First-principles data

| crystal | symmetry | theory | ΔE$_{f}$ [eV per atom] | measured |
|---|---|---|---|---|
| delafossite CuTaN2 | R-3m | r2SCAN | -0.7 | - |
| SrZn$_{5}$ | P6/mmm, #191 | PBEsol+D3(BJ) | -0.2 | - |
| Cu$_{2}$S$_{4}$SiZn | Pmn2$_{1}$, #31 | HSE06 | -0.7 | - |
| CsNi$_{2}$S$_{2}$ | I4/mmm, #139 | r2SCAN | -0.7 | - |
| Sc2Tc3Si | P63/mmc | r2SCAN | -0.5 | - |
| INa$_{2}$NiO$_{6}$ | P2$_{1}$/c, #14 | r2SCAN+U | -1.0 | - |
| Cu$_{6}$P$_{2}$S | Immm, #71 | r2SCAN | -0.1 | - |
| rutile-type IrO$_{2}$ | - | vdW-DF3-opt2 | -1.0 | formation enthalpy -249.4 kJ/mol (tetragonal, 298 K) |
| InLiPbPt | F$\bar{4}$3m, #216 | r2SCAN+rVV10 | -0.4 | - |
| AlCNb | R3m, #160 | PBEsol | -0.3 | - |
| Ba$_{2}$Pd | P$\bar{3}$m1, #164 | r2SCAN | -0.5 | - |
| U2VC3 | R-3m | r2SCAN | -0.3 | - |
| LiB3N6 | P31m | PBE | -0.6 | - |
| CdPd$_{2}$Zn | P4/mmm, #123 | r2SCAN | -0.5 | - |
| HO$_{2}$Rh | P2$_{1}$2$_{1}$2$_{1}$, #19 | r2SCAN+D4 | -1.0 | - |
| Cs2HgPdF6 | Fm-3m | HSE06 | -2.0 | - |